When Ag3PO4 (C2/c) is calculated with DFT (r2SCAN), the vib. entropy (50 K) is 40.0 J/(mol K), the vib. entropy (100 K) is 92.8 J/(mol K), the vib. entropy (200 K) is 170.4 J/(mol K), the vib. entropy (298 K) is 226.4 J/(mol K), the vib. entropy (600 K) is 344.8 J/(mol K) and the vib. entropy (1000 K) is 440.8 J/(mol K). In experiments on Ag3PO4 (cubic, P-43n), the standard entropy is 258 J/(mol K) (298 K).
When amorphous FeTa (atomic ratio Fe:Ta = 91:9) is calculated with DFT (r2SCAN) (remark: a learned potential made the glass; some cells are partly ordered), the vibrational entropy at 300 K is 3.64 k_B per atom and the energy of zero-point motion is 36.0 meV atom⁻¹.
When LiCr2Se4 (P2/m) is calculated with DFT (r2SCAN), the E above hull is 21 meV atom⁻¹, the cohesive energy of the solid is 3.58 eV atom⁻¹, the Fermi-level density of states is 0.35 per eV per atom, the γ_band is 5.74 mJ/(mol K²) and the theoretical density is 5.00 g/cm^3.
We ran DFT (r2SCAN) on doubly substituted NiSb (Ni → Ag at 5 of 10 Ni sites, Sb → Ga at 5 of 10 Sb sites) (remark: it fails the test of stability) and found that its relative volume of formation is -6.90 %, its heat of formation (ΔH_form) is -0.1108 eV/atom and its E_hull (compound itself excluded from the hull) is 0.1214 eV/atom.
When Pd5Au5Zn2 (C2/m) is calculated with DFT (r2SCAN), the E above hull is 38 meV atom⁻¹, the cohesive energy of the solid is 3.64 eV atom⁻¹, the Fermi-level density of states is 0.30 per eV per atom, the γ_band is 8.5 mJ/(mol K²), the theoretical density is 14.52 g/cm^3 and the E_form (SOC) is -0.266 eV atom⁻¹.
We ran DFT (r2SCAN) on Pt9CuSn2 (P4/mmm) and found that its E above hull is 24 meV atom⁻¹, its cohesive energy of the solid is 5.41 eV atom⁻¹, its Fermi-level density of states is 0.78 per eV per atom, its γ_band is 22.0 mJ/(mol K²), its theoretical density is 18.15 g/cm^3 and its E_form (SOC) is -0.254 eV atom⁻¹.
When Cs2NiRhS4 (P2/c) (-3% strain along [010], no Poisson relaxation) is calculated with PBEsol+DMFT, the electronic heat capacity coefficient is 29.448 mJ/(mol K²).
We ran PBEsol+DMFT on the (010) surface of TaWMo2 (Immm) (6.7 Å film) and found that its electronic heat capacity coefficient is 13.116 mJ/(mol K²).
We ran DFT (r2SCAN) on SrLaCu3 (Cmcm) and found that its E above hull is 34 meV atom⁻¹, its cohesive energy of the solid is 3.59 eV atom⁻¹, its Fermi-level density of states is 0.68 per eV per atom, its γ_band is 8.00 mJ/(mol K²) and its theoretical density is 5.72 g/cm^3.
When Hf3VN (C2/m) is calculated with PBEsol+DMFT, the electronic heat capacity coefficient is 11.180 mJ/(mol K²).
When TiGe (Pnma) (cell parameters taken from ZrGe) is calculated with PBEsol+DMFT, the electronic heat capacity coefficient is 1.332 mJ/(mol K²).
We ran DFT (r2SCAN) on Ba8Zn2In3 (P2/m) and found that its E above hull is 83 meV atom⁻¹, its cohesive energy of the solid is 2.32 eV atom⁻¹, its Fermi-level density of states is 0.67 per eV per atom, its γ_band is 20.5 mJ/(mol K²) and its theoretical density is 4.86 g/cm^3.
We ran r2SCAN, harmonic on Tl2Te3 (C2/c) and found that its ratio of the frequencies just above and just below the lowest phonon gap in r2SCAN (1 for a gapless spectrum) is 1.32, its zero-point energy EZP from r2SCAN phonons is 11.2 meV atom⁻¹ and its vibrational entropy S_vib at 298 K (r2SCAN) is 304.0 J/(mol K).
When MgNiPt2O6 (Cmmm) is calculated with r2SCAN+U, the constant-volume heat capacity at 50 K is 19 J/(mol K), the constant-volume heat capacity at 100 K is 60 J/(mol K), the constant-volume heat capacity at 200 K is 131 J/(mol K), the constant-volume heat capacity at 298 K is 176 J/(mol K), the constant-volume heat capacity at 600 K is 226 J/(mol K) and the constant-volume heat capacity at 1000 K is 240 J/(mol K).
When MgAl8 (I4/mmm) is calculated with DFT (r2SCAN), the E above hull is 24 meV atom⁻¹, the cohesive energy of the solid is 3.36 eV atom⁻¹, the Fermi-level density of states is 0.35 per eV per atom, the γ_band is 7.38 mJ/(mol K²) and the theoretical density is 2.68 g/cm^3.
When amorphous FeNbSi (atomic ratio Fe:Nb:Si = 73:10:17) is calculated with DFT (r2SCAN) (remark: a learned potential made the glass), the vibrational entropy at 300 K is 3.40 k_B per atom and the energy of zero-point motion is 39.6 meV atom⁻¹.
When BaAl2 (P4/nmm) is calculated with DFT (r2SCAN), the E above hull is 5 meV atom⁻¹, the cohesive energy of the solid is 3.36 eV atom⁻¹, the Fermi-level density of states is 0.25 per eV per atom, the γ_band is 1.74 mJ/(mol K²) and the theoretical density is 3.61 g/cm^3.
When Ba4ZnBi8 (Pmm2) is calculated with r2SCAN+rVV10, the E above hull is 46 meV atom⁻¹, the cohesive energy of the solid is 3.09 eV atom⁻¹, the Fermi-level density of states is 0.32 per eV per atom, the γ_band is 9.9 mJ/(mol K²), the theoretical density is 8.36 g/cm^3 and the E_form (SOC) is -0.720 eV atom⁻¹.
We ran DFT (r2SCAN) on Zn2InTaN4 (Pmn21) and found that its vib. entropy (50 K) is 13.6 J/(mol K), its vib. entropy (100 K) is 48.8 J/(mol K), its vib. entropy (200 K) is 116.0 J/(mol K), its vib. entropy (298 K) is 170.4 J/(mol K), its vib. entropy (600 K) is 289.6 J/(mol K) and its vib. entropy (1000 K) is 387.2 J/(mol K).
We ran DFT (r2SCAN) on Zr4ReZn3 (P4/mmm) and found that its E above hull is 0.0 meV atom⁻¹, its cohesive energy of the solid is 4.68 eV atom⁻¹, its Fermi-level density of states is 0.40 per eV per atom, its γ_band is 7.60 mJ/(mol K²), its theoretical density is 8.46 g/cm^3 and its E_form (SOC) is -0.335 eV atom⁻¹.
We ran r2SCAN+rVV10 on La8Sb5Se (I-4) and found that its E above hull is 41 meV atom⁻¹, its cohesive energy of the solid is 5.02 eV atom⁻¹, its Fermi-level density of states is 1.10 per eV per atom, its γ_band is 36.3 mJ/(mol K²), its theoretical density is 6.79 g/cm^3 and its E_form (SOC) is -1.412 eV atom⁻¹.
When PrNiGe (Pnma) is calculated with DFT (r2SCAN), the E above hull is 55 meV atom⁻¹, the Fermi-level density of states is 0.90 per eV per atom, the γ_band is 6.33 mJ/(mol K²) and the theoretical density is 7.77 g/cm^3.
When GaTi5Se8 (P1) is calculated with DFT (r2SCAN), the E above hull is 53 meV atom⁻¹, the cohesive energy of the solid is 4.53 eV atom⁻¹, the Fermi-level density of states is 0.34 per eV per atom, the γ_band is 11.3 mJ/(mol K²) and the theoretical density is 5.15 g/cm^3.
We ran DFT (r2SCAN) on AgAuNb2Se4 (P-3m1) and found that its E above hull is 80 meV atom⁻¹, its cohesive energy of the solid is 4.35 eV atom⁻¹, its Fermi-level density of states is 0.13 per eV per atom, its γ_band is 2.40 mJ/(mol K²), its theoretical density is 7.75 g/cm^3 and its E_form (SOC) is -0.686 eV atom⁻¹.
We ran DFT (r2SCAN) on Mg3Ni2Ag (P4/mmm) and found that its E above hull is 48 meV atom⁻¹, its cohesive energy of the solid is 3.00 eV atom⁻¹, its Fermi-level density of states is 0.32 per eV per atom, its γ_band is 4.62 mJ/(mol K²) and its theoretical density is 5.43 g/cm^3.
We ran DFT (r2SCAN) on La3NiSi3 (Imm2) and found that its E above hull is 27 meV atom⁻¹, its cohesive energy of the solid is 5.12 eV atom⁻¹, its Fermi-level density of states is 0.63 per eV per atom, its γ_band is 10.36 mJ/(mol K²) and its theoretical density is 5.63 g/cm^3.
When SrMn(SO4)2 (R-3) is calculated with r2SCAN+U, the constant-volume heat capacity at 50 K is 44 J/(mol K), the constant-volume heat capacity at 100 K is 102 J/(mol K), the constant-volume heat capacity at 200 K is 162 J/(mol K), the constant-volume heat capacity at 298 K is 199 J/(mol K), the constant-volume heat capacity at 600 K is 258 J/(mol K) and the constant-volume heat capacity at 1000 K is 282 J/(mol K).
We ran r2SCAN+U on CrNbO4 (C2/m) and found that its vib. entropy (50 K) is 3.0 J/(mol K), its vib. entropy (100 K) is 17.4 J/(mol K), its vib. entropy (200 K) is 57.6 J/(mol K), its vib. entropy (298 K) is 96.0 J/(mol K), its vib. entropy (600 K) is 183.0 J/(mol K) and its vib. entropy (1000 K) is 255.0 J/(mol K).
When K2Li2SeS (Imma) is calculated with PET-OMAD-S (machine-learned potential), the mean linear expansion coefficient α at 300 K is 28.45 ppm/°C, the mean Gruneisen parameter ⟨γ⟩ (300 K) is 1.319, the heat capacity at constant pressure (300 K) is 142.20 J/(mol K) and the entropy at 298.15 K is 192.66 J/(mol K).
We ran PBEsol+DMFT on Ti4NiAl7 (Immm) and found that its electronic heat capacity coefficient is 17.29 mJ/(mol K²).
When NiRuZnGa (Pmmm) is calculated with DFT (r2SCAN), the E above hull is 8 meV atom⁻¹, the cohesive energy of the solid is 4.11 eV atom⁻¹, the Fermi-level density of states is 0.37 per eV per atom, the γ_band is 3.44 mJ/(mol K²) and the theoretical density is 9.68 g/cm^3.
When chalcopyrite MgGeP2 is calculated with r2SCAN, harmonic, the ratio of the frequencies just above and just below the lowest phonon gap in r2SCAN (1 for a gapless spectrum) is 1, the zero-point energy EZP from r2SCAN phonons is 47.2 meV atom⁻¹ and the vibrational entropy S_vib at 298 K (r2SCAN) is 100.4 J/(mol K).